Calculated properties

We ran r²SCAN on antiperovskite Ni$_3$ZnN and found that its magnetic moment is 0.00 μB/formula unit. We ran r²SCAN+rVV10 on C12H12FeO6 in P21/c and found that its magnetic moment is 4.00 μB/formula unit. When LuZrSb in I4/mmm is calculated with r²SCAN (remark: the magnetic order is undecided), the magnetic moment is 0.1 μB/formula unit. We ran r²SCAN+rVV10 on MgZnGeTe$_3$ in P3m1 and found that its magnetic moment is 0.00 μB/formula unit. We ran PBEsol on Mg$_6$Ti$_8$N$_7$ in P$\bar{3}$m1 and found that its magnetic moment is 0.00 μB/formula unit. We ran r²SCAN on ZrNiSi in Pnma and found that its magnetic moment is 0.00 μB/formula unit. When orthorhombic cobalt ditelluride is calculated with r²SCAN, the magnetic moment is 1.00 μB/formula unit. When A15 Cr$_3$Ga is calculated with RPBE, the magnetic moment is 0.00 μB/formula unit. We ran r²SCAN+rVV10 on Hg$_2$GeO$_4$ in Fddd and found that its magnetic moment is 0.00 μB/formula unit. When CsNa2Bi in Pmmn is calculated with r²SCAN+rVV10, the magnetic moment is 0.00 μB/formula unit. When GaAlN$_2$ in P3m1 is calculated with r²SCAN+rVV10, the magnetic moment is 0.00 μB/formula unit. We ran r²SCAN on Sc$_3$Ti$_2$B$_4$N$_3$ in P6$_3$mc and found that its magnetic moment is 0.00 μB/formula unit. We ran r²SCAN+U on Ca$_3$Co$_3$Fe$_2$O$_{12}$ in Pm and found that its magnetic moment is 13.0 μB/formula unit. We ran r²SCAN+rVV10 on Rb$_2$Sr$_2$NpS$_6$ in C2/m and found that its magnetic moment is 0.00 μB/formula unit. We ran PBEsol on Mn$_2$Co$_4$PbSb in P4/mmm (remark: another spin order may be lower) and found that its magnetic moment is 11.00 μB/formula unit. We ran r²SCAN on ScFeC$_2$ in P6$_3$/mmc and found that its magnetic moment is 2.43 μB/formula unit. When PtIr7N16 in P1 is calculated with r²SCAN, the magnetic moment is 0.00 μB/formula unit. We ran r²SCAN on Ti5VIr4 in Pmma and found that its magnetic moment is 0.00 μB/formula unit. We ran r²SCAN on ErAlSi in Cmcm (remark: 4f moments left out) and found that its magnetic moment is 0.00 μB/formula unit. When ThFe12 in P6/mmm is calculated with r²SCAN, the magnetic moment is 30.66 μB/formula unit. We ran PBE on CuFe$_5$Se$_6$ in P$\bar{3}$m1 (remark: another spin order may be lower) and found that its magnetic moment is 4.63 μB/formula unit. We ran r²SCAN+U on Na$_2$UO$_2$(BO$_3$) in Cmcm and found that its magnetic moment is 0.00 μB/formula unit. We ran rev-vdW-DF2 on MoPt$_2$S$_6$ in C2/m (remark: another spin order may be lower) and found that its magnetic moment is 1.60 μB/formula unit. We ran r²SCAN on Th2PtC2 in I4/mmm and found that its magnetic moment is 0.00 μB/formula unit. We ran vdW-DF-cx on lacunar spinel GaV$_4$Se$_8$ in F$\bar{4}$3m and found that its magnetic moment is 5.00 μB/formula unit. When CsScSe$_2$ in R$\bar{3}$m is calculated with HSE06, the magnetic moment is 0.00 μB/formula unit. We ran PBEsol on TbB12 in Fm-3m (remark: other calculations of this phase find no net moment) and found that its magnetic moment is 5.74 μB/formula unit. We ran r²SCAN+rVV10 on KTlCO$_3$ in C2/c and found that its magnetic moment is 0.00 μB/formula unit. We ran PBE on inverse perovskite Tb$_3$InN (remark: 4f moments left out) and found that its magnetic moment is 0.00 μB/formula unit. We ran r²SCAN on barium manganite in P$\bar{3}$m1 (remark: not the ground state) and found that its magnetic moment is 3.0 μB/formula unit. We ran HSE06 on KMgP in P4/nmm and found that its magnetic moment is 0.00 μB/formula unit. When Sm$_4$Cu$_5$P$_7$ in I$\bar{4}$2m is calculated with r²SCAN+rVV10 (remark: 4f moments left out), the magnetic moment is 0.00 μB/formula unit.